First-principles data

1. NiAsP (P2_1/c, no. 14): r2SCAN meta-GGA absorption of a small sphere in water (400 to 700 nm) 8.3 μm²/μm³, absorption of a small sphere in water (700 to 1350 nm) 2.6 μm²/μm³
2. Rb2Mg2S3 (C2/m, no. 12): r2SCAN+rVV10 elastic constant (C11) 67.6 GPa, elastic constant (C12) 14.6 GPa, elastic constant (C13) 14.0 GPa, elastic constant (C22) 59.7 GPa, elastic constant (C23) 22.7 GPa, elastic constant (C33) 53.8 GPa
3. Sr2IrSn2 (C2/m, no. 12): r2SCAN meta-GGA colour CIELAB (L*) 72, colour CIELAB (a*) 0.00, colour CIELAB (b*) 2, colour CIELAB (C*) 2
4. La5Ga2Sn2 (Cmce, no. 64): r2SCAN meta-GGA electrons per atom (filled shells, Ga 4p) 2.3, band centre from the Fermi level (filled shells, Ga 4p) -1.02 eV, electrons per atom (filled shells, Sn 5s) 1.4, band centre from the Fermi level (filled shells, Sn 5s) -6.66 eV, electrons per atom (filled shells, Sn 5p) 2.9, band centre from the Fermi level (filled shells, Sn 5p) -1.28 eV